First-principles data

* CsDyO2 (P63/mmc): DFT (r2SCAN) unit cell volume 147.3 Å³, number of formula units Z 2, volume per atom 18.41 Å³
* K<sub>2</sub>Pb<sub>2</sub>S<sub>3</sub> (C2/m, monoclinic): WC unit cell volume (14 atoms) 449.0 Å³
* YScSb<sub>2</sub>O<sub>8</sub> (I-4m2, tetragonal): DFT (PBEsol) unit cell volume 329.3 Å³, number of formula units Z 2, volume per atom 13.72 Å³
* CaYMg<sub>2</sub>Sn<sub>2</sub>Bi<sub>2</sub> (P4mm, tetragonal): DFT (r2SCAN) unit cell volume 222.6 Å³, number of formula units Z 1
* C<sub>38</sub>H<sub>22</sub> (P2<sub>1</sub>/c, monoclinic): rVV10 unit cell volume (Z = 2) 1233 Å³
* La<sub>2</sub>Ni<sub>4</sub>GaGe<sub>3</sub> (P-4m2, tetragonal): DFT (r2SCAN) unit cell volume 171.0 Å³, number of atoms in the cell 10, volume per atom 17.10 Å³
* Hf4Fe2Sn5 (P2/m): DFT (r2SCAN) unit cell volume (Z = 1) 223.3 Å³, volume per atom 20.30 Å³
* 6H-CaAlSi (P63/mmc): DFT (r2SCAN) unit cell volume 401.0 Å³, number of atoms in the cell 18, volume per atom 22.28 Å³
* antiperovskite Mg<sub>3</sub>SbN: r²SCAN+rVV10 unit cell volume (Z = 1) 81.40 Å³, volume per atom 16.28 Å³
* PdNi6 (R-3m): EAM (force field) unit cell volume (hexagonal axes) 243.6 Å³, number of atoms in the cell 21
* Li2BeGeSe4 (I-4): PET-OMAD-S (machine-learned potential) unit cell volume 340.4 Å³, number of formula units Z 2
* GeSiTe<sub>3</sub> (R-3, rhombohedral): r²SCAN+D4 unit cell volume (hexagonal axes, Z = 6) 874.8 Å³
* RhPdAs (P4/nmm, tetragonal): hybrid DFT (HSE06) unit cell volume 91.98 Å³, number of atoms in the cell 6
* In<sub>2</sub>GeCl<sub>6</sub> (P-3m1, trigonal): SCAN+rVV10 unit cell volume 227.1 Å³, number of atoms in the cell 9
* cubic Sr<sub>2</sub>Si: DFT (r2SCAN) unit cell volume (Z = 4) 443.5 Å³
* Nb<sub>4</sub>N<sub>5</sub> (P-6m2, hexagonal): DFT (r2SCAN) unit cell volume (9 atoms) 96.12 Å³
* Pt (Fm-3m, cubic): GFN1-xTB (tight binding) unit cell volume (4 atoms) 69.11 Å³
* Cd<sub>4</sub>Zn<sub>4</sub>Se<sub>7</sub>Te (P3m1, trigonal): PET-OMat-S (machine-learned potential) unit cell volume 438.9 Å³, number of formula units Z 1, volume per atom 27.43 Å³
* antifluorite Mg2Sn (Fm-3m): DFT (PBEsol) unit cell volume (12 atoms) 307.0 Å³, volume per atom 25.59 Å³
* KRhS2 (P-3m1): rev-vdW-DF2 unit cell volume (Z = 1) 80.97 Å³, volume per atom 20.24 Å³
* ZnGeN<sub>2</sub> (R3m, rhombohedral): DFT (PBEsol) unit cell volume (hexagonal axes, 12 atoms) 138.0 Å³
* PdNiSn<sub>4</sub> (P4/mmm, tetragonal): PET-OMat-S (machine-learned potential) unit cell volume 133.4 Å³, number of atoms in the cell 6
* Ca<sub>4</sub>Al<sub>2</sub>Ge<sub>2</sub>O<sub>10</sub>(O<sub>2</sub>) (P1, triclinic): r²SCAN+rVV10 unit cell volume 216.0 Å³, number of atoms in the cell 20, volume per atom 10.80 Å³
* RaSrCdSb<sub>2</sub> (Cmc2<sub>1</sub>, orthorhombic): hybrid DFT (HSE06) unit cell volume 735.3 Å³, number of formula units Z 4, volume per atom 36.77 Å³
* Li<sub>3</sub>Sc<sub>3</sub>Pd<sub>2</sub>PtSi<sub>3</sub> (Imm2, orthorhombic): DFT (PBEsol) unit cell volume (24 atoms) 347.2 Å³, volume per atom 14.47 Å³
* Ba<sub>3</sub>SnTi<sub>2</sub>O<sub>9</sub> (P4/mmm, tetragonal): rigid-ion Morse (force field) unit cell volume 198.6 Å³, number of formula units Z 1
* SnGeO<sub>2</sub> (Cmc2<sub>1</sub>, orthorhombic): rev-vdW-DF2 unit cell volume 264.0 Å³, number of formula units Z 4
* Cs<sub>6</sub>S<sub>2</sub>ICl (P-6m2, hexagonal): DFT (LDA) unit cell volume 447.9 Å³, number of formula units Z 1, volume per atom 44.79 Å³
* Cs<sub>3</sub>KAg<sub>2</sub>Sb<sub>2</sub> (Pm, monoclinic): hybrid DFT (HSE06) unit cell volume 330.1 Å³, number of formula units Z 1, volume per atom 41.26 Å³
* Ca<sub>2</sub>CuSi (Amm2, orthorhombic): OFR2 unit cell volume 188.8 Å³, number of formula units Z 2
* MgRhCuZn (Pmmm, orthorhombic): HISS unit cell volume (Z = 1) 55.23 Å³, volume per atom 13.81 Å³
* BiSbTe<sub>2</sub> (P3m1, trigonal): MACE-MPA-0+D3(BJ) (machine-learned potential) unit cell volume 392.6 Å³, number of formula units Z 3, volume per atom 32.72 Å³